Calculated properties

Q: What does PBEsol+U give for BaNiO₂ (P3₁21) (spins up-up-down) (remark: doubtful)?
A: The energy relative to the parallel start is -16.78 meV per Ni atom.